- WNi4Al3 in I4/mmm, uniaxially strained by -2% along [001]: PBEsol+DMFT electronic specific heat coefficient C_el/T 10.480 mJ/(mol K²)